At the PBEsol+DMFT level, monoclinic CrCo₅ [C2/m] shows a linear specific heat coefficient γ of 39.744 mJ/(mol K²).
At the r2SCAN level, MgIn2O4 [P4122] shows a volume V at T = 300 K of 12.63 Å³ per atom, a mass density at 300 K of 5.97 g cm⁻³, a bulk modulus K0 in the static approximation of 155 GPa, a B(0 K) of 151 GPa, a B(300 K) of 150 GPa and a heat capacity at constant pressure (T = 300 K) of 137.9 J/(mol K).
According to r2SCAN+rVV10, 48.3ZrO₂-19.3Ta₂O₅-18.6Nb₂O₅-13.8GeO₂ glass (mol%) (remark: a learned potential made the glass) has a vibrational entropy S_vib at 300 K of 2.32 k_B per atom and a zero-point energy per atom of 71.6 meV per atom.
At the PET-OMat, harmonic, on a structure that the potential relaxed and DFT didn't level, ErYO2(SeO4) [I41/a] shows a first phononic band gap edge ratio from a machine-learned interatomic potential (upper/lower, 1 when there is no gap) of 1.25, a zero-point energy from a machine-learned potential of 65.5 meV per atom and a vibrational contribution to the entropy at T = 298 K (ML potential) of 185.4 J/(mol K).
According to PBEsol+DMFT, hexagonal Cr₂InB [P6₃/mmc] has a linear specific heat coefficient γ of 22.220 mJ/(mol K²).
According to PBEsol+DMFT, tetragonal TaNbZn₄Tl₂ [P4/mmm] (superlattice with a 2 + 2 repeat) has a linear specific heat coefficient γ of 6.016 mJ/(mol K²).
At the r2SCAN+rVV10 level, monoclinic Ba₆S₅I [C2/m] shows a hull distance of 7 meV per atom, a cohesive energy per atom of 4.82 eV per atom, a density of states at the Fermi energy of 0.23 per eV per atom, a Sommerfeld parameter γ from the bare DOS at EF of 6.5 mJ/(mol K²), a ρ of 4.55 g cm⁻³ and a formation energy with SOC of -2.306 eV per atom.
According to r2SCAN, hexagonal CmCl₃ [P6₃/m] has a CV at 50 K of 0.94 k_B per atom, a CV at 100 K of 1.98 k_B per atom, a CV at 200 K of 2.67 k_B per atom, a CV at 298 K of 2.84 k_B per atom, a CV at 600 K of 2.96 k_B per atom and a CV at 1000 K of 2.98 k_B per atom.
At the r2SCAN level, AgAsSeS [Pm] shows a CV at 50 K of 46.0 J/(mol K), a CV at 100 K of 72.8 J/(mol K), a CV at 200 K of 90.0 J/(mol K), a CV at 298 K of 94.8 J/(mol K), a CV at 600 K of 98.4 J/(mol K) and a CV at 1000 K of 99.2 J/(mol K).
According to r2SCAN, tetragonal Sr₂Pd₄CuSb₃ [P4̄m2] has a hull distance of 14 meV per atom, a cohesive energy per atom of 3.90 eV per atom, a density of states at the Fermi energy of 0.46 per eV per atom, a Sommerfeld parameter γ from the bare DOS at EF of 10.8 mJ/(mol K²), a ρ of 7.73 g cm⁻³ and a formation energy with SOC of -0.746 eV per atom.
At the r2SCAN+rVV10 level, BaCuSb3 [Cmcm] shows a hull distance of 65 meV per atom, a cohesive energy per atom of 3.44 eV per atom, a density of states at the Fermi energy of 0.42 per eV per atom, a Sommerfeld parameter γ from the bare DOS at EF of 4.95 mJ/(mol K²), a ρ of 6.78 g cm⁻³ and a formation energy with SOC of -0.492 eV per atom.
At the r2SCAN+U level, monoclinic Ag₂NiMnO₄ [P2/m] shows a CV at 50 K of 29.6 J/(mol K), a CV at 100 K of 67.2 J/(mol K), a CV at 200 K of 124.8 J/(mol K), a CV at 298 K of 156.0 J/(mol K), a CV at 600 K of 186.4 J/(mol K) and a CV at 1000 K of 194.4 J/(mol K).
According to r2SCAN, tetragonal CaCu₉Cd₂ [P4/mbm] has a hull distance of 17 meV per atom, a cohesive energy per atom of 3.35 eV per atom, a density of states at the Fermi energy of 0.37 per eV per atom, a Sommerfeld parameter γ from the bare DOS at EF of 10.3 mJ/(mol K²) and a ρ of 8.02 g cm⁻³.
At the r2SCAN level, orthorhombic La₆In₅Ge [Cmmm] shows a hull distance of 71 meV per atom, a cohesive energy per atom of 3.94 eV per atom, a density of states at the Fermi energy of 0.72 per eV per atom, a Sommerfeld parameter γ from the bare DOS at EF of 20.4 mJ/(mol K²) and a ρ of 6.85 g cm⁻³.
At the PBEsol+DMFT level, a (100) thin film of Ir₃Co (thickness ~8 Å, Rh replacing the outermost Co atoms) shows a linear specific heat coefficient γ of 23.476 mJ/(mol K²).
At the PET-OMAD-S (machine-learned potential) level, tetragonal BeSiSb₂ [I4̄2d] shows a softest optical mode frequency at q = 0 (negative if unstable) of 80.86 1/cm, a coefficient of linear expansion at 300 K averaged over the three principal axes of 3.727 ×10⁻⁶ K⁻¹, a mode-averaged Grüneisen parameter at T = 300 K of 0.448, a heat capacity at constant pressure (300 K) of 85.48 J/(mol K) and an entropy at 298.15 K of 115.28 J/(mol K).